First-principles data

[optB88-vdW] Au3Cu [#65]: cell volume (Z = 2) = 133.2 Å³
[r²SCAN] PaRu2Ga [#123]: cell volume (4 atoms) = 66.36 Å³
[MACE-MPA-0 (machine-learned potential)] Cu3Tl2SeS [R3m]: cell volume (hexagonal axes, Z = 3) = 466.1 Å³, volume per atom = 22.20 Å³
[GGA-PBEsol] Nb3W2Mo4 [#164]: cell volume = 144.2 Å³, number of formula units Z = 1
[GGA-PBEsol] Sc3Zn4Al2 [#12]: cell volume = 309.0 Å³, number of formula units Z = 2
[LDA] Ga3AlPBi3 [#38]: cell volume = 443.2 Å³, number of atoms in the cell = 16
[PET-OMat-S (machine-learned potential)] CsLiWO4 [#82]: cell volume (Z = 2) = 305.6 Å³
[r²SCAN] SrS4O13 [#15]: cell volume = 974.9 Å³, number of formula units Z = 4
[LDA] SrCa2Be2ZnSi3 [#63]: cell volume (Z = 4) = 696.2 Å³, volume per atom = 19.34 Å³
[rVV10] InGa5Se5S [#8]: cell volume (24 atoms) = 621.1 Å³
[GGA-PBE] HfTaZr2Si4 [#47]: cell volume (Z = 1) = 139.7 Å³
[rev-vdW-DF2] ZrTeS [P-3m1]: cell volume (Z = 2) = 154.9 Å³
[r²SCAN] NiSbAs [#31]: cell volume = 111.5 Å³, number of atoms in the cell = 6
[r²SCAN] Sr2PAt [#166]: cell volume (hexagonal axes, Z = 3) = 433.0 Å³
[GGA-PBEsol] PdNiIn2 [#123]: cell volume = 64.06 Å³, number of atoms in the cell = 4
[GGA-PBEsol] Ca2Zn3Se5 [R3m]: cell volume (hexagonal axes) = 794.2 Å³, number of formula units Z = 3
[r²SCAN+D3(BJ)] CaMgAu2 [C2/m]: cell volume (Z = 2) = 169.2 Å³
[r²SCAN] IrGa3 [P42/mnm]: cell volume = 281.0 Å³, number of formula units Z = 4, volume per atom = 17.56 Å³
[GGA-PBE] ScNi5Al7 [Imm2]: cell volume = 355.7 Å³, number of atoms in the cell = 26, volume per atom = 13.68 Å³
[r²SCAN] Ca2ThMn4Si4 [I4mm]: cell volume (Z = 2) = 421.7 Å³
[LDA] CdZnAsCl [P3m1]: cell volume (Z = 1) = 97.36 Å³
[GGA-PBEsol] NiAg2 [#139]: cell volume (Z = 2) = 86.83 Å³, volume per atom = 14.47 Å³
[r²SCAN] Y3Zr2Sb3 [#193]: cell volume (16 atoms) = 404.8 Å³
[r²SCAN] HfTiPd4 [#65]: cell volume = 192.7 Å³, number of formula units Z = 2
[r²SCAN] NiAs-type IrSn: cell volume = 77.96 Å³, number of atoms in the cell = 4, volume per atom = 19.49 Å³
[MS0] SrO [#194]: cell volume (Z = 2) = 68.54 Å³
[GGA-PBEsol] Sc2Rh3Ge [#166]: cell volume (hexagonal axes) = 285.9 Å³, number of atoms in the cell = 18
[r²SCAN] NaClF2 [#12]: cell volume (Z = 2) = 129.0 Å³, volume per atom = 16.13 Å³
[GGA-PBEsol] LaYFe2Rh2GeSi3 [P4mm]: cell volume = 160.8 Å³, number of atoms in the cell = 10
[GGA-PBE] LiPdSi2 [Cmcm]: cell volume = 259.7 Å³, number of atoms in the cell = 16
[GGA-PBEsol] VMo3Ru12 [#44]: cell volume = 436.9 Å³, number of formula units Z = 2
[LAK] WIr3 [Pm-3m]: cell volume (Z = 1) = 59.03 Å³